| Crystal | Symmetry | Case | Theory | Remark | Result | observed |
|---|---|---|---|---|---|---|
| GaZnY | P6₃/mmc | - | r²SCAN | - | field gradient Vzz (Ga) 4.29 ×10²¹ V/m²; field gradient's asymmetry (Ga) 0.00; quadrupole coupling size (Ga) 17.7 MHz; highest NQR line (Ga) 8.87 MHz | - |
| MgGe₂O₅ | P-1 | valence-band holes | r2SCAN + SOC | - | Seebeck coefficient at 900 K (doping 1e+18 per cm³) 826 μV/K; Seebeck coefficient at 900 K (doping 1e+19 per cm³) 628 μV/K; Seebeck coefficient at 900 K (doping 1e+20 per cm³) 430 μV/K; Seebeck coefficient at 900 K (doping 1e+21 per cm³) 234 μV/K | - |
| Pmmn Cu₃Sn(001) deposited on R-3m RbDyO₂(10-11) | - | - | r2SCAN+rVV10 | this method failed a lab check: work of separation | work of separation 0.67 J/m² | - |
| Li2MnTiO4 | P4122 | - | r2SCANh | - | volume 9.5 Å³/atom | - |
| MoLaCa₂O₆ | P2₁/c | - | r2SCAN+U | - | mean Bader basin volume (Ca) 12.1 Å³; mean Bader basin volume (La) 18.4 Å³; mean Bader basin volume (Mo) 9.4 Å³; mean Bader basin volume (O) 14.3 Å³ | - |
| zinc aluminum selenide (ZnAl₂Se₄) | I-4 | Mg dopant on an Al site, 2b position, fractional coordinates 0, 0, 0.5 | r2SCAN with HSE06 band edges | further charges may be stable | emission width at 300 K (electron capture at charge 0) 0.42 eV | - |
| Y2Mn2Ge2C | C2/m | - | r²SCAN | - | volume 17.3 Å³/atom | - |
| Ni(111)/ZrO₂(001) (tetragonal zirconia type) | - | - | r2SCAN+rVV10 with HSE06 band edges | - | electron barrier 1.40 eV | Ni on ZrO2 (cubic): Schottky barrier for electrons = 2.04 eV (single crystal, (001) face, yttria-stabilised, about 0.5 monolayer Al at interface, from gap 5.80 eV minus hole barrier, XPS) |
| F-43m GaAs(110) covered by P2/c YTaO₄(001) | - | - | r2SCAN+rVV10 with HSE06 band edges | - | valence offset (film less substrate) -3.99 eV; conduction offset (film less substrate) 0.33 eV | - |
| Pb₃Ca₅ | P6₃/mcm | - | r²SCAN | - | plasma frequency 1.84 eV; rms Fermi velocity 2.36 ×10⁵ m/s; resistivity times mean free path 36.5 ×10⁻¹⁶ Ω m²; lowest plasma frequency 1.27 eV; highest plasma frequency 2.63 eV; resistivity times mean free path along best axis 18.6 ×10⁻¹⁶ Ω m² | - |
| CrMn₂F₆ | P4₂/mnm | - | r2SCAN+U | - | electrons per atom (filled shells, Mn 3d) 5.1; band centre from the valence band top (filled shells, Mn 3d) -3.71 eV; electrons per atom (filled shells, Cr 3d) 4.3; band centre from the valence band top (filled shells, Cr 3d) -1.79 eV; electrons per atom (filled shells, F 2p) 5.7; band centre from the valence band top (filled shells, F 2p) -6.48 eV | - |
| non-crystalline arsenic-selenium-sulfur (13 at.% As, 58 at.% Se and 29 at.% S) | - | - | r2SCAN+rVV10 | a learned potential made the glass; its conductivities tend to be high | Cahill-Pohl minimum thermal conductivity at 300 K 0.24 W/(m K); Cahill-Pohl minimum thermal conductivity at high temperature 0.24 W/(m K); longitudinal speed of sound 2.03 km/s; transverse speed of sound 1.06 km/s | - |
| Na2MgC2O6 | R-3 | - | r²SCAN | - | calculated smallest direct gap 5.332 eV | - |
| Zn₃HgSe₂Te₂ | Pm | - | PET-OMat-S (machine-learned potential) | - | lowest optical phonon at the zone centre (negative if imaginary) 23.97 cm⁻¹ | - |
| Au₇Cu₂ | P-31m | - | r²SCAN | - | bulk modulus 153 GPa | - |
| PtRhSi | F-43m | - | r²SCAN | - | bulk modulus 233 GPa | - |
| Pbcm PbO(100) covered by Pnma GeS(100) | - | - | r2SCAN+rVV10 with HSE06 band edges | - | valence offset (film less substrate) 0.50 eV; conduction offset (film less substrate) -0.72 eV | - |
| Ca2Hf7O16 | R-3 | - | HSE06 | - | calculated band gap 5.98 eV | - |
| Ca5Sn3F | I4/mcm | 119Sn Mössbauer spectrum | r²SCAN | - | mean isomer shift against CaSnO3 or SnO2 1.89 mm/s | - |
| InPd₉Sc₂ | P4/mmm | - | r²SCAN | - | states at the Fermi level per eV per atom of its element (Sc 3d) 0.30; states at the Fermi level per eV per atom of its element (Pd 4d) 0.55; states at the Fermi level per eV per atom of its element (In 5s) 0.084; states at the Fermi level per eV per atom of its element (In 5p) 0.18 | - |
| InMgYS₄ | Imma | - | HSE06 | - | calculated least direct gap 1.72 eV; calculated band gap with spin-orbit coupling 1.69 eV | - |
| In3Se4 | R-3m | - | r2SCAN+rVV10 | - | highest mode slope 2.8 cm-1/GPa; highest mode Gruneisen parameter 0.51; least Gruneisen parameter of modes from 50 cm-1 0.32; bulk modulus 36 GPa | - |
| AlN | F-43m | at 9 GPa | LDA | doubtful | hole mass (harmonic mean over directions) 0.712 m_e | - |
| TiVRe10N6 | R3m | neutral N vacancy, N-rich | r²SCAN | - | formation energy 0.41 eV | - |